Cu3Ag (Imma, orthorhombic) by DFT-r2SCAN -> avg. Im ε_inter for λ from 800 to 2500 nm 3.4
NaCl-type neptunium phosphide by DFT-r2SCAN -> avg. Im ε_inter for λ from 800 to 2500 nm 12